Computed values

We ran GGA-PBEsol on Ti₃VCN₃ [Pmm2] and found that its DOS near EF (about ±0.2 eV) is 0.427 states/eV per atom, its Hill shear modulus is 205.8 GPa, its E_VRH is 503.0 GPa, its νH is 0.222, its longitudinal acoustic velocity (polycrystalline average) is 10.13 km s⁻¹ and its transverse sound velocity vt of the polycrystalline aggregate is 6.055 km s⁻¹. When Ca₂Ni₃ZnAs₄ [P-4m2] is calculated with r²SCAN, the 4p orbital population per As atom (occupied states) is 4.1 and the mean energy of the filled arsenic 4p states measured from the Fermi level is -4.07 eV.